At the DFT (r2SCAN) level, orthorhombic N5 Nb1 Sr5 (space group Pbcm, #57) shows an isochoric molar heat capacity at 50 K of 58 J/(mol K), an isochoric molar heat capacity at 100 K of 131 J/(mol K), an isochoric molar heat capacity at 200 K of 202 J/(mol K), an isochoric molar heat capacity at 298 K of 233 J/(mol K), an isochoric molar heat capacity at 600 K of 262 J/(mol K) and an isochoric molar heat capacity at 1000 K of 270 J/(mol K).
According to DFT (r2SCAN), hexagonal B1 Bi3 O9 Te1 (space group P63, #173) has a lattice vibrational entropy at 50 K of 36 J/(mol K), a lattice vibrational entropy at 100 K of 102 J/(mol K), a lattice vibrational entropy at 200 K of 220 J/(mol K), a lattice vibrational entropy at 298 K of 315 J/(mol K), a lattice vibrational entropy at 600 K of 518 J/(mol K) and a lattice vibrational entropy at 1000 K of 686 J/(mol K).
According to PBEsol+DMFT, trigonal Cr1 N1 V1 (space group P-31m, #162) (2:2 superlattice) has a Sommerfeld coefficient γ of 10.998 mJ/(mol K²).
According to DFT (r2SCAN), orthorhombic Ga1 Mg1 S4 Sn1 (space group Imma, #74) has a formation energy relative to the convex hull of 94 meV atom⁻¹, an E_coh of 3.67 eV per atom, a DOS at the Fermi level of 0.24 per eV per atom, a band value of the electronic specific heat coefficient of 3.92 mJ/(mol K²), a theoretical density of 3.82 g/cm^3 and a formation energy per atom including spin-orbit coupling of -0.859 eV per atom.
According to PBEsol+DMFT, rhombohedral Ni3 Pt1 S6 (space group R32, #155) has a Sommerfeld coefficient γ of 15.74 mJ/(mol K²).
At the PBEsol+DMFT level, VNi2Ga (space group I4/mmm) shows a Sommerfeld coefficient γ of 9.552 mJ/(mol K²).
When FeAs2 (Pnnm) at ambient pressure is measured, the heat capacity is 17.8 cal/(mol K) (single crystal, 283 to 373 K, constant value given for the temperature range). When FeAs2 (loellingite, Pnnm) at ambient pressure is measured, the standard entropy is 80.06 J/(mol K) (298 K). At the DFT (r2SCAN) level, loellingite iron diarsenide (FeAs2) (at 4 GPa) shows a lowest zone-center optical phonon frequency (negative if imaginary) of 137.4 cm-1, a mean coefficient of linear thermal expansion at T = 300 K of 6.766 10⁻⁶/K, an average Grüneisen parameter at 300 K of 1.353, an isobaric heat capacity at 300 K of 67.29 J/(mol K) and an absolute entropy at 298.15 K of 73.17 J/(mol K).
At the PBEsol+DMFT level, trigonal Co2 La1 Si2 Zr1 (space group P-3m1, #164) (biaxial ε∥ = -2%, (0001) plane) shows a Sommerfeld coefficient γ of 16.458 mJ/(mol K²).
At the DFT (r2SCAN) level, orthorhombic Ga2 Sr3 Zn3 (space group Cmcm, #63) shows a formation energy relative to the convex hull of 18 meV atom⁻¹, an E_coh of 2.29 eV per atom, a DOS at the Fermi level of 0.49 per eV per atom, a band value of the electronic specific heat coefficient of 9.28 mJ/(mol K²) and a theoretical density of 4.89 g/cm^3.
According to r²SCAN+rVV10, RbScBr3 (space group P63/mmc) has a formation energy relative to the convex hull of 9 meV atom⁻¹, an E_coh of 3.78 eV per atom, a DOS at the Fermi level of 0.13 per eV per atom, a band value of the electronic specific heat coefficient of 1.50 mJ/(mol K²) and a theoretical density of 3.98 g/cm^3.
At the DFT (r2SCAN) level, monoclinic Ga1 La2 N3 (space group C2/c, #15) shows an isochoric molar heat capacity at 50 K of 27.6 J/(mol K), an isochoric molar heat capacity at 100 K of 64.8 J/(mol K), an isochoric molar heat capacity at 200 K of 106.2 J/(mol K), an isochoric molar heat capacity at 298 K of 124.8 J/(mol K), an isochoric molar heat capacity at 600 K of 142.2 J/(mol K) and an isochoric molar heat capacity at 1000 K of 147.0 J/(mol K).
According to r²SCAN+rVV10, orthorhombic Bi1 Sn2 Te3 (space group Immm, #71) has a formation energy relative to the convex hull of 77 meV atom⁻¹, an E_coh of 3.02 eV per atom, a DOS at the Fermi level of 0.39 per eV per atom, a band value of the electronic specific heat coefficient of 5.52 mJ/(mol K²), a theoretical density of 7.17 g/cm^3 and a formation energy per atom including spin-orbit coupling of -0.193 eV per atom.